Simulation summary

| Formula | Space group | System | Functional | Result |
|---|---|---|---|---|
| tetragonal AsHf4PSi2Te4 | I-42m | - | HSE06+D3(BJ) | formation energy -0.97 eV atom⁻¹ |
| rhombohedral C2TiV | R-3m | (10-14) face | r2SCAN | work function 4.11 eV |
| WMoS2Te2 | P2/m | sheet, 3 layers | r²SCAN+D3(BJ)-ATM | cleaving energy 0.35 J/m^2 |
| sulphotsumoite (Bi3STe2) | - | - | HSE06 | calculated bandgap 0.00 eV |
| Mg2PdPt | I4/mmm | - | r2SCAN | ρλ product along the least favorable axis 14.5 ×10⁻¹⁶ Ω m² |
| rhombohedral Ba3Ga2H6O18P6 | R-3 | - | r2SCAN | mh* (ab plane) 4.8 m_e; hole effective mass along c 4.7 m_e |
| cubic F6PuSc | Fm-3m | - | r2SCAN | electron effective mass 16.00 m_e |
| cubic GaHf2Pd | Fm-3m | - | r2SCAN | ρ 12.12 g/cm3; average nearest-neighbor distance ⟨dNN⟩ 2.873 angstrom; lattice constant a 6.635 angstrom; average distance from the Pd site to its 8 nearest neighbors 2.873 angstrom |
| BiAl(BO3)2 | C2 | - | PBE0 | calculated Eg (direct) 6.68 eV; ρ 4.09 g/cm3; formation energy with respect to competing phases 9 meV per atom |
| orthorhombic Ir2Ni2W3 | Cmmm | - | r2SCAN | C_abs/V of a small sphere in water (400–700 nm) 8.9 μm²/μm³; C_abs/V of a small sphere in water (700–1350 nm) 3.4 μm²/μm³ |
| rhombohedral I8LiSc3 | R-3m | - | r²SCAN+rVV10 | shortest Sc–I distance 2.92 angstrom; shortest Li–I distance 2.93 angstrom |
| orthorhombic N4NbTa2V | Pmm2 | v_Nb[0], calculated in a cell of 32 atoms | PBEsol+DMFT | largest long-lived d-shell local moment in the paramagnetic state 0.337 μ_B; max. instantaneous d moment 1.720 μ_B |